1. GaS in R-3m, rhombohedral: rev-vdW-DF2 unit cell volume (hexagonal axes) 262.1 Å³, number of formula units Z 6
2. Ca<sub>3</sub>Au<sub>2</sub>Bi<sub>2</sub> in Cmmm, orthorhombic: r2SCAN+rVV10 unit cell volume 369.6 Å³, number of formula units Z 2
3. C54 TiSi<sub>2</sub>: r2SCAN+D3(BJ)+SOC unit cell volume (24 atoms) 328.3 Å³
4. BaZnGe in Pnma: r²SCAN unit cell volume (Z = 4) 301.2 Å³, volume per atom 25.10 Å³